DFT results

Al3Bi5Br12 [R-3c, rhombohedral]
functional: r2SCAN shifted to the HSE06 gap + spin-orbit coupling
n(E ⊥ c) at 589 nm: 2.21
c-axis refractive index at 589 nm: 2.79

CuLi2NaBr4 [I-42m, tetragonal]
functional: r2SCAN+rVV10
electron effective mass in the ab plane: 0.37 m₀
electron effective mass along the c axis: 0.36 m₀

Cu2InSe2S [Cc], (010) surface, 17.6 Å film
functional: r2SCAN+SOC
calculated band gap: 0.00 eV

In3Fe [P4_2/mnm, tetragonal], on the lattice of RuIn3
functional: DFT (PBEsol)
net magnetization: 0.28 Bohr magnetons per atom

Ba2AlSnAs [P21/m]
functional: DFT (r2SCAN)
⟨dNN⟩ for Al: 2.374 Å

Al3FeHf2 [R-3m, rhombohedral]
functional: DFT (r2SCAN)
EFG tensor eigenvalue Vzz for Hf: 1.83 ×10²¹ V/m²
ηQ(Hf): 0.00
Hf NQCC (absolute value): 149 MHz
highest-frequency Hf NQR line: 31.9 MHz
EFG tensor eigenvalue Vzz for Fe: 2.86 ×10²¹ V/m²
ηQ(Fe): 0.00

MgAgPO4 [I-4, tetragonal]
functional: DFT (r2SCAN)
average Bader volume of Ag: 21.4 Å^3
average Bader volume of Mg: 5.2 Å^3
average Bader volume of P: 2.7 Å^3
average Bader volume of O: 17.1 Å^3

Ir2ScY [P4/mmm, tetragonal]
functional: DFT (r2SCAN)
reflectance (λ = 450 nm): 33 %
reflectance (λ = 550 nm): 53 %
reflectance (λ = 633 nm): 66 %
reflectance (λ = 650 nm): 66 %